DFT results

Crystal  Symmetry  System  Theory  Remark  Result  measured
Na2TlPbCl6  R3  -  r²SCAN+rVV10 shifted to the HSE06 gap  -  calculated absorption onset relative to the band gap 0.12 eV; direct-transition absorption onset at α = 10 × 10⁴ cm⁻¹ 0.92 eV; direct absorption coefficient at 589 nm 3.1 per μm; photovoltaic efficiency limit of a 0.5 μm film from direct optical transitions 9.1 %  -
Sr2GeSe2S2  Ama2  at 300 K  r²SCAN+rVV10  -  median mean free path of heat-carrying phonons 22 nm; median group velocity of heat-carrying phonons 2.1 km s⁻¹; thermal-conductivity-weighted median phonon lifetime 9.7 ps  -
rhombohedral AlF3 (10-14)/tetragonal AlInAs2 (112) [zincblende (110)] interface  -  -  r²SCAN+rVV10  -  work of separation 0.86 J/m²; shortest interfacial contact distance 1.82 Å; interface dipole Δ 1.42 eV  -
HfFe4Au  F-43m  -  r2SCAN  -  DOS at the Fermi level (SOC included) 0.39 per eV per atom  -
HgF  I4/mmm  -  HLE17  -  electron band mass 0.42 m0  -
Nb4VIr5  P4/mmm  -  r2SCAN  -  occupation n_4d per Nb atom 4.2; barycentre of the filled part of the Nb 4d band referenced to the Fermi energy -2.69 eV; occupation n_3d per V atom 3.8; barycentre of the filled part of the V 3d band referenced to the Fermi energy -2.60 eV; occupation n_5d per Ir atom 7.9; barycentre of the filled part of the Ir 5d band referenced to the Fermi energy -3.33 eV  -
Nb5Pd4Au  P4/mmm  (110) surface, 5.9-Å-thick slab  HISS  -  vacuum work function 4.22 eV  -
ordered CdSe0.5S0.5  I-42d  -  r²SCAN and r²SCAN+rVV10  -  highest longitudinal-optic (LO) polar mode frequency 290 1/cm  -
Hf2TeS6  C2/m  Hf vacancy defect, growth conditions giving the lowest defect formation energy  r²SCAN+rVV10 with HSE06 band edges  -  defect formation energy at mid-gap 1.33 eV  -
MgIn5S8  F-43m  -  r2SCAN  -  cell volume per atom 23.2 Å³/atom  -
Sc5Pd9ZnSn4  I-4  (120) surface  r2SCAN  -  surface energy σ 1.25 J/m²  -
Sr2VN3  C2/c  interstitial H, in the growth that favours it most  r²SCAN with HSE06 band edges  -  defect formation energy at mid-gap 0.65 eV  -
Na2TaBiO6  R3  -1.6% biaxial strain in the (0001) plane  PBEsol  -  cell volume per atom 12.2 Å³/atom  -
amorphous Si42.86N57.14  -  interstitial N  HSE06  this method missed its lab check in oxides; a learned potential made the glass  1σ site-to-site variation in the vertical trap level above EV, charge state change +1 to 0 0.72 eV; 1σ site-to-site variation in the vertical trap level above EV, charge state change 0 to -1 1.07 eV; 1σ site-to-site variation in the vertical trap level above EV, charge state change -2 to -3 0.85 eV  -
Cd2GeP4  Pnma  H at an interstitial site  r²SCAN with HSE06 band edges  -  E(+1/−1) - E_VBM 0.98 eV; E_CBM - E(+1/−1) 0.29 eV  -
NiAl  Pmmn  -  r2SCAN  -  first-neighbor distance r(Ni–Al) 2.45 Å  -
Ta2NbSi6  C222  -  r2SCAN  -  calculated fundamental gap including spin–orbit effects 0.00 eV  -
Ag5SbS4  Cmc2_1  -  HSE06  -  calculated bandgap 1.57 eV  band gap = 1.6 eV (stephanite)
ZrSe2  P63mc  -  r²SCAN+rVV10  -  √⟨u_c²⟩ of Zr at 298 K 0.120 Å; rms thermal displacement of Zr atoms normal to the c axis at 298 K 0.083 Å; √⟨u_c²⟩ of Se at 298 K 0.089 Å; rms thermal displacement of Se atoms normal to the c axis at 298 K 0.086 Å  -
Sr2Mn2SnO8  C2/m  (31-1) surface, terminated by 2 O, with Mn beneath  r²SCAN+U  -  surface energy σ 0.85 J/m²  -
NaLiCa2F6  R3  -  r2SCAN  -  energy above the ground-state hull 82 meV/atom; E_coh 4.90 eV/atom; ρ_calc 2.80 g/cm^3  -
ScZrRuCo  F-43m  using the ScZrRuIr cell parameters  r2SCAN  -  near-EF spin polarization 14.06 %; largest on-site spin moment 1.293 μB  -
RbNaAu2Se2  Amm2  -  HSE06  -  calculated min. direct gap 2.84 eV; calculated fundamental gap including spin–orbit effects 2.24 eV; calculated minimum vertical band gap in the presence of SOC 2.73 eV  -
Ti5Si3/InAlP2 (001) contact  -  -  r²SCAN with HSE06 band edges  this method failed a lab check: a barrier's change between two contacts on one III–V crystal; this method failed a lab check: a barrier's change between two nitrides or other such compounds on Si or Ge  electron barrier height 1.24 eV; hole barrier height 0.99 eV  -